Be₅Pd in F4̄3m, (100)-oriented surface, terminated by 2 Be over Pd and, on the other side, terminated by Be over 2 Be by r2SCAN => mean surface excess energy per unit area 2.50 J m-2, mean surface stress (f_xx + f_yy)/2 (tension positive) 0.9 N/m